Calculated properties

1. YRuVO6 in P-1: r2SCAN+rVV10 net moment 0.13 μB/formula unit
2. Nb3Te4S2 in C2/m: r2SCAN+rVV10 net moment 0.00 μB/formula unit
3. Zn4OS3 in P-43m: r2SCAN net moment 0.00 μB/formula unit
4. Co₂BaSb₂ in P4/nmm: PBE (remark: another spin order may be lower) net moment 0.62 μB/formula unit
5. In₃AgFe₂ in P4/mmm: HSE06 (remark: doubtful: it relaxed to a cell whose proportions differ from the given one's by over 8%; another spin order may be lower) net moment 5.29 μB/formula unit
6. Ni₄FeV in Cmmm: r2SCAN (remark: doubtful) net moment 0.00 μB/formula unit
7. Ni5Pt4 in C2/m: r2SCAN net moment 5.81 μB/formula unit
8. W₃Mg₂Cs₂O₁₂ in P2₁3: r2SCAN net moment 0.00 μB/formula unit
9. orthorhombic lanthanum indium oxide in Pnma: HSE06 net moment 0.00 μB/formula unit
10. Cu23Sn6 in Fm-3m: r2SCAN net moment 0.00 μB/formula unit
11. AcLiSb₂Se in Cm: r2SCAN+rVV10 net moment 0.00 μB/formula unit
12. KP₂N₃F₂ in P31m: r2SCAN net moment 0.00 μB/formula unit
13. Al₄Zn₂Ir₈CsAs₂ in P4/mmm: r2SCAN net moment 0.00 μB/formula unit
14. InPd₂Mn in Fm3̄m: HISS net moment 4.75 μB/formula unit
15. CuSeS₃ in C2: r2SCAN+rVV10 net moment 0.00 μB/formula unit
16. Ba₄OF₆ in P6₃mc: HSE06 net moment 0.00 μB/formula unit
17. Sc₄N₃ in R3̄m: r2SCAN net moment 0.00 μB/formula unit
18. HfIn₂I₆ in P2₁/c: r2SCAN+rVV10 net moment 0.00 μB/formula unit
19. Al₈In₃RuSb₁₂ in P1: r2SCAN+rVV10 net moment 0.00 μB/formula unit
20. CsMnTe2 in I-4m2: HSE06 net moment 4.0 μB/formula unit
21. Sn₂FeSrGe in I4mm: PBEsol (remark: another spin order may be lower) net moment 0.68 μB/formula unit
22. Fe5SiB2 in I4/mcm: r2SCAN net moment 11.3 μB/formula unit
23. Pm3Ac2As2S2 in P-3m1: r2SCAN+rVV10 (remark: 4f moments left out; the magnetic order is undecided) net moment 1.75 μB/formula unit
24. sulvanite-type NbCu₃Te₄: r2SCAN net moment 0.00 μB/formula unit
25. SrB₅C₂N₂H₃ in Cmc2₁: HSE06 net moment 0.00 μB/formula unit
26. AgY₂RbSe₄ in Cmcm: r2SCAN+rVV10 net moment 0.00 μB/formula unit
27. Cu3TaSe2S2 in Cmm2: HSE06+D3 net moment 0.00 μB/formula unit
28. GaRuFe₂ in Fm3̄m: AM05 (remark: another spin order may be lower) net moment 5.41 μB/formula unit
29. CuMnLi₁₄O₉ in P3: PBEsol (remark: another spin order may be lower) net moment 4.0 μB/formula unit
30. AlCd₂Mg₅TlSe₈ in P2₁/m: r2SCAN net moment 0.00 μB/formula unit
31. BiYTe₆ in Amm2: r2SCAN+rVV10 net moment 0.00 μB/formula unit
32. SrSi2 in P4332: r2SCAN net moment 0.00 μB/formula unit